Calculated properties

r2SCAN+D3(BJ) predicts that As2S2Se (space group R-3m, #166) (+1.5% biaxial strain in the (0001) plane, other dimensions held) has a me* of 0.19 m_e. r2SCAN+rVV10 gives Y2TeSe2 (space group Immm, #71) a me* of 0.42 m_e. r2SCAN+rVV10 gives C5H9ClN6O2 (space group P21, #4) a me* of 5.60 m_e. HSE06+D3 predicts that S (space group C2/c, #15) (+1.5% biaxial strain in the (100) plane, other dimensions held) has a me* of 1.10 m_e.